Calculations on rhombohedral Si4Sn (space group R-3m, #166) with PBE yield a unit cell volume (hexagonal axes) of 696.9 Å³, a number of formula units Z of 6 and a volume per atom of 23.23 Å³.

Calculations on hexagonal CoHf3Sb2Zr3 (space group P-62m, #189) with PET-OMat-S (machine-learned potential) yield a volume of the conventional unit cell (Z = 1) of 189.5 Å³ and a volume per atom of 21.05 Å³.

With PBEsol, we obtain for tetragonal CuEr2O4 (space group I4/mmm, #139) a cell volume of 166.0 Å³ and a number of atoms in the cell of 14.

Calculations on orthorhombic PtU (space group Cmcm, #63) with r²SCAN yield a unit cell volume of 183.2 Å³, a number of atoms in the cell of 8 and a volume per atom of 22.90 Å³.

With PBE, we obtain for LuYO3 (space group P3m1) a cell volume V of 66.95 Å³ and a number of atoms in the cell of 5.

With PET-OMat-S (machine-learned potential), we obtain for cubic AuCu2Sn (space group Fm-3m, #225) a cell volume V (Z = 4) of 259.9 Å³ and a volume per atom of 16.24 Å³.

With PET-OMat-S (machine-learned potential), we obtain for monoclinic AgBr5Sr2 (space group C2/c, #15) a cell volume V of 993.2 Å³ and a number of formula units Z of 4.

With r²SCAN, we obtain for orthorhombic Ni4SiSm (space group Cmmm, #65) a unit cell volume of 163.0 Å³ and a number of atoms in the cell of 12.

With PET-OMat-S (machine-learned potential), we obtain for tetragonal MgTe2Zn (space group I-42d, #122) a cell volume of 512.5 Å³, a number of formula units Z of 4 and a volume per atom of 32.03 Å³.

Calculations on MgSiO3 (space group C2/m) with rigid-ion Morse (force field) yield a unit cell volume (20 atoms) of 189.9 Å³.

Calculations on SnICl (space group Pnma) with r2SCAN+rVV10 yield a unit-cell volume (Z = 4) of 380.9 Å³.

With r²SCAN, we obtain for rhombohedral Mg45SiTb13 (space group R3m, #160) a unit cell volume (hexagonal axes, Z = 3) of 4390 Å³.

Calculations on triclinic As2MoP2Re (space group P1, #1) with MACE-MPA-0 (machine-learned potential) yield a unit cell volume (6 atoms) of 92.71 Å³.

With r2SCAN+U, we obtain for cubic manganese hexafluorozirconate (space group Fm-3m, #225) a volume of the unit cell (32 atoms) of 561.6 Å³ and a volume per atom of 17.55 Å³.

Calculations on hexagonal Ba7O8Sr (space group P-6m2, #187) with r²SCAN yield a unit cell volume of 321.4 Å³ and a number of formula units Z of 1.

With PBE, we obtain for hexagonal GaN3Sr3 (space group P63/m, #176) a unit-cell volume (14 atoms) of 273.2 Å³ and a volume per atom of 19.51 Å³.

With r²SCAN, we obtain for monoclinic BaBiCsF6 (space group P21/m, #11) a volume of the conventional unit cell (Z = 2) of 358.2 Å³.

Calculations on orthorhombic GeHfTa (space group Fmmm, #69) with HSE06 yield a unit cell volume (24 atoms) of 427.8 Å³.

With MACE-MPA-0 (machine-learned potential), we obtain for Mn2CoZn (space group F-43m) a cell volume V (16 atoms) of 194.1 Å³.

Calculations on PdSb2O6 (space group P-31m) with r²SCAN yield a cell volume V of 110.7 Å³, a number of atoms in the cell of 9 and a volume per atom of 12.30 Å³.

With PET-OMat-S (machine-learned potential), we obtain for tetragonal CsRbTeZn (space group I-4m2, #119) a cell volume V of 352.2 Å³ and a number of atoms in the cell of 8.

With r²SCAN, we obtain for tetragonal AgCu4Pd3 (space group I4/mmm, #139) a unit cell volume (Z = 2) of 215.4 Å³.

Calculations on hexagonal CdPbSSe (space group P-6m2, #187) with PET-MAD-S 1.6 (machine-learned potential) yield a unit-cell volume of 199.5 Å³, a number of atoms in the cell of 8 and a volume per atom of 24.94 Å³.

Calculations on orthorhombic GaGe3Pr4 (space group Pmm2, #25) with PBEsol yield a unit-cell volume (8 atoms) of 201.4 Å³.

Calculations on hexagonal AgAu5 (space group P-62m, #189) with PBEsol yield a volume of the unit cell of 101.7 Å³ and a number of atoms in the cell of 6.

With r2SCAN+rVV10, we obtain for monoclinic Pt2S3Se5Ti2 (space group Pm, #6) a unit cell volume of 252.8 Å³ and a number of formula units Z of 1.

Calculations on cubic zirconia with r2SCAN+rVV10 yield a unit cell volume of 131.0 Å³, a number of formula units Z of 4 and a volume per atom of 10.92 Å³.

With PBEsol, we obtain for TiSi (space group Cmcm) a unit cell volume of 116.1 Å³ and a number of atoms in the cell of 8.

With r2SCAN+rVV10, we obtain for tetragonal tin dioxide (SnO2) (space group P42/mcm, #132) a cell volume V of 96.30 Å³, a number of formula units Z of 2 and a volume per atom of 16.05 Å³.

With PET-MAD-S 1.6+D3(BJ) (machine-learned potential), we obtain for Ca3SSe2 (space group P3m1) a unit cell volume of 298.4 Å³, a number of atoms in the cell of 12 and a volume per atom of 24.86 Å³.

With PET-OMat-S (machine-learned potential), we obtain for rhombohedral AsGaInSb (space group R3m, #160) a cell volume (hexagonal axes, 12 atoms) of 362.2 Å³ and a volume per atom of 30.19 Å³.

With r2SCAN+rVV10, we obtain for rhombohedral Ba2GaRh2 (space group R-3m, #166) a volume of the conventional unit cell (hexagonal axes) of 465.9 Å³, a number of formula units Z of 3 and a volume per atom of 31.06 Å³.